{"compound": "LiPbVO5", "space_group": "C2/c", "method": "r2SCAN", "ΔHf [eV/atom]": -1.92}
{"compound": "Ir12Mg2P7", "space_group": "P-6, no. 174", "method": "r2SCAN", "ΔHf [eV/atom]": -0.51}